hexagonal WNiP2 (10-10) (P63/mmc, #194) (P-terminated, with WNi beneath) was studied in r²SCAN, where its surface relaxation Δz of the outer P atoms (relative to the slab center, outward positive) equals 0.07 Å.
Within r2SCAN+rVV10, monoclinic C12H12Cl4Cu2N6 (001) (C2/c, #15) (H-terminated, with CH, H (out of CuH), C (out of C2H), C, Cl, N, C, CH (out of C2H), Cu (out of CuH), C and NH2Cl beneath) is found to have a surface relaxation Δz of the outer H atoms (relative to the slab center, outward positive) of 0.20 Å.
Within r²SCAN, orthorhombic Rb2O2 (011) (Immm, #71) (Rb-terminated, with O beneath) (remark: The ionisation energy lies outside the usual range, so it may be wrong) is found to have a surface relaxation Δz of the outer Rb atoms (relative to the slab center, outward positive) of 0.02 Å.
Within r2SCAN+rVV10, rhombohedral HgIn4As4Se (11-20) (R3m, #160) (HgIn4As4Se-terminated, with HgIn4As4Se beneath) is found to have a surface relaxation Δz of the outer Hg atoms (relative to the slab center, outward positive) of -0.57 Å, a surface relaxation Δz of the outer In atoms (relative to the slab center, outward positive) of -0.47 Å, a surface relaxation Δz of the outer As atoms (relative to the slab center, outward positive) of 0.27 Å and a surface relaxation Δz of the outer Se atoms (relative to the slab center, outward positive) of 0.18 Å.
Within r²SCAN, the (10-10) surface of HfRuSi (P-62m) (ending in Hf over Si) is found to have a surface relaxation Δz of the outer Hf atoms (relative to the slab center, outward positive) of -0.18 Å.
Within r²SCAN, the (010) surface of CaP4O11 (P21/c) (ending in O over O, O, O, P and P) is found to have a surface relaxation Δz of the outer O atoms (relative to the slab center, outward positive) of -1.86 Å.
Within r²SCAN, wurtzite ZnSe (10-10) (ZnSe-terminated, with ZnSe beneath) is found to have a surface relaxation Δz of the outer Zn atoms (relative to the slab center, outward positive) of -0.57 Å and a surface relaxation Δz of the outer Se atoms (relative to the slab center, outward positive) of 0.17 Å.
Within r²SCAN, tetragonal YCoC (001) (P42/mmc, #131) (terminated by a half layer of Y, with CoC beneath) is found to have a surface relaxation Δz of the outer Y atoms (relative to the slab center, outward positive) of -0.26 Å.
orthorhombic BaMnF4 (010) (Cmc21, #36) (F-terminated, with F and Ba beneath) was studied in r2SCAN+U, where its surface relaxation Δz of the outer F atoms (relative to the slab center, outward positive) equals -0.10 Å.
Within r²SCAN, the (102) surface of Y3NbO7 (P-1) (ending in O over O and O) is found to have a surface relaxation Δz of the outer O atoms (relative to the slab center, outward positive) of 0.00 Å.
Within r²SCAN, hexagonal MnAl2Si (10-10) (P63/mmc, #194) (terminated by a half layer of Si, with MnAl2 beneath) is found to have a surface relaxation Δz of the outer Si atoms (relative to the slab center, outward positive) of 0.02 Å.
rhombohedral BaPtF6 (11-20) (R-3m, #166) (terminated by 2 F, with BaPtF2 beneath) was studied in r²SCAN, where its surface relaxation Δz of the outer F atoms (relative to the slab center, outward positive) equals 0.01 Å.
marcasite-type FeSe2 (100) (Pnnm, #58) (Se-terminated, with Fe beneath) was studied in r²SCAN, where its surface relaxation Δz of the outer Se atoms (relative to the slab center, outward positive) equals -0.01 Å.
Within r²SCAN, tetragonal SrCa19 (115) (P4/mmm, #123) (SrCa19-terminated, with SrCa19 beneath) is found to have a surface relaxation Δz of the outer Ca atoms (relative to the slab center, outward positive) of -0.08 Å and a surface relaxation Δz of the outer Sr atoms (relative to the slab center, outward positive) of 0.15 Å.
Within r2SCAN+rVV10, monoclinic Cu(BF4)2 (010) (C2/m, #12) (terminated by 2 F, with CuB2F4 beneath) is found to have a surface relaxation Δz of the outer F atoms (relative to the slab center, outward positive) of -0.02 Å.
monoclinic Fe2TiO5 (11-2) (C2/c, #15) (O-terminated, with O beneath) was studied in r2SCAN+U, where its surface relaxation Δz of the outer O atoms (relative to the slab center, outward positive) equals -0.10 Å.
tetragonal Cd4BeS5 (210) (I-4, #82) (S-terminated, with Cd4BeS3 beneath) was studied in r²SCAN, where its surface relaxation Δz of the outer S atoms (relative to the slab center, outward positive) equals 0.06 Å.
pyrite-type NiP2 (111) (terminated by 3 P, with P beneath) was studied in r²SCAN, where its surface relaxation Δz of the outer P atoms (relative to the slab center, outward positive) equals -0.45 Å.
Within r2SCAN+rVV10, the (201) surface of La2S3 (Pnma) (ending in half a plane of S over S (out of LaS), half a plane of La, La (out of LaS), half a plane of S and S) is found to have a surface relaxation Δz of the outer S atoms (relative to the slab center, outward positive) of 0.20 Å.
The (100) surface of TaMoC (P4/nmm) (ending in half a plane of TaMoC over TaMoC) was studied in r²SCAN, where its surface relaxation Δz of the outer Ta atoms (relative to the slab center, outward positive) equals -0.27 Å, its surface relaxation Δz of the outer Mo atoms (relative to the slab center, outward positive) equals -0.15 Å and its surface relaxation Δz of the outer C atoms (relative to the slab center, outward positive) equals -0.09 Å.
orthorhombic Co4Ni3 (001) (Immm, #71) (terminated by a half layer of Ni, with Co, Ni, Co and Co beneath) was studied in r²SCAN, where its surface relaxation Δz of the outer Ni atoms (relative to the slab center, outward positive) equals -0.10 Å.
Within r2SCAN+U, triclinic Na2MnP2O7 (100) (P-1, #2) (O-terminated, with MnO beneath) is found to have a surface relaxation Δz of the outer O atoms (relative to the slab center, outward positive) of 0.02 Å.
monoclinic Li2ZnSiO4 (010) (P21/c, #14) (LiZnO2-terminated, with SiO beneath) was studied in r²SCAN, where its surface relaxation Δz of the outer O atoms (relative to the slab center, outward positive) equals -0.13 Å, its surface relaxation Δz of the outer Li atoms (relative to the slab center, outward positive) equals -0.23 Å and its surface relaxation Δz of the outer Zn atoms (relative to the slab center, outward positive) equals -0.47 Å.
rock-salt LaP (111) (terminated by a half layer of La, with P beneath) was studied in r2SCAN+rVV10, where its surface relaxation Δz of the outer La atoms (relative to the slab center, outward positive) equals -0.35 Å.